Calculated properties

r²SCAN run on Ti8Ir [I4/mmm, no. 139], at 12 GPa finished: volume = 15 Å³/atom
optPBE-vdW run on Pd7Cu2 [C2/m, no. 12] finished: volume = 15 Å³/atom